formula & space group & case & functional & remark & result \\
\hline
Ti4SbN2S & P-6m2 & - & DFT-r2SCAN & - & ΔE$_{hull}$ 69 meV/atom; cohesive energy E$_c$ 5.68 eV per atom; electronic DOS g(E$_F$) 0.47 per eV per atom; bare linear specific-heat coefficient γ$_b$ 8.88 mJ/(mol K²); theoretical density 5.82 g/cm3; ΔH$_f$ (incl. SOC) -1.456 eV per atom \\
VW$_2$Mn$_5$B$_2$ & #127 & - & DFT-r2SCAN & - & ΔE$_{hull}$ 133 meV/atom; cohesive energy E$_c$ 5.07 eV per atom; electronic DOS g(E$_F$) 0.48 per eV per atom; bare linear specific-heat coefficient γ$_b$ 11.2 mJ/(mol K²); theoretical density 11.05 g/cm3; ΔH$_f$ (incl. SOC) -0.153 eV per atom \\
AgNiS$_2$ & #194 & - & PBEsol+DMFT & - & γ$_{el}$ 8.360 mJ/(mol K²) \\
Hf2TiIn & I4/mmm & - & DFT-r2SCAN & - & ΔE$_{hull}$ 17 meV/atom; cohesive energy E$_c$ 5.12 eV per atom; electronic DOS g(E$_F$) 0.66 per eV per atom; bare linear specific-heat coefficient γ$_b$ 6.20 mJ/(mol K²); theoretical density 10.48 g/cm3; ΔH$_f$ (incl. SOC) -0.172 eV per atom \\
BaTiPt & #129 & - & DFT-r2SCAN & - & ΔE$_{hull}$ 113 meV/atom; cohesive energy E$_c$ 4.79 eV per atom; electronic DOS g(E$_F$) 1.24 per eV per atom; bare linear specific-heat coefficient γ$_b$ 8.73 mJ/(mol K²); theoretical density 7.94 g/cm3; ΔH$_f$ (incl. SOC) -0.657 eV per atom \\
Nb5Rh6Au & Immm & - & DFT-r2SCAN & - & ΔE$_{hull}$ 30 meV/atom; cohesive energy E$_c$ 6.11 eV per atom; electronic DOS g(E$_F$) 0.69 per eV per atom; bare linear specific-heat coefficient γ$_b$ 19.4 mJ/(mol K²); theoretical density 11.37 g/cm3; ΔH$_f$ (incl. SOC) -0.428 eV per atom \\
TiTa4 & R-3m & -3.6% biaxial strain in the (0001) plane & PBEsol+DMFT & - & γ$_{el}$ 20.575 mJ/(mol K²) \\
NaHg$_3$F$_8$ & #221 & - & DFT-r2SCAN & - & ΔE$_{hull}$ 56 meV/atom; cohesive energy E$_c$ 2.50 eV per atom; electronic DOS g(E$_F$) 1.13 per eV per atom; bare linear specific-heat coefficient γ$_b$ 32.0 mJ/(mol K²); theoretical density 7.89 g/cm3; ΔH$_f$ (incl. SOC) -1.705 eV per atom \\
amorphous As$_{23}$In$_7$S$_{70}$ & - & - & r2SCAN+rVV10 & a learned potential made the glass & lattice vibrational entropy at room temperature 4.09 k_B per atom; E$_{ZPE}$ 38.1 meV/atom \\
Ta$_6$W$_5$Cr & #71 & - & DFT-r2SCAN & - & ΔE$_{hull}$ 31 meV/atom; cohesive energy E$_c$ 7.65 eV per atom; electronic DOS g(E$_F$) 0.58 per eV per atom; bare linear specific-heat coefficient γ$_b$ 16.3 mJ/(mol K²); theoretical density 17.11 g/cm3; ΔH$_f$ (incl. SOC) -0.057 eV per atom \\
Ta$_2$V$_3$Al & #166 & - & PBEsol+DMFT & - & γ$_{el}$ 17.292 mJ/(mol K²) \\
Cu2FeAsO6 & P1 & - & r2SCAN+U & - & heat capacity C$_v$ at 50 K 20 J/(mol K); heat capacity C$_v$ at 100 K 70 J/(mol K); heat capacity C$_v$ at 200 K 149 J/(mol K); heat capacity C$_v$ at 298 K 191 J/(mol K); heat capacity C$_v$ at 600 K 232 J/(mol K); heat capacity C$_v$ at 1000 K 243 J/(mol K) \\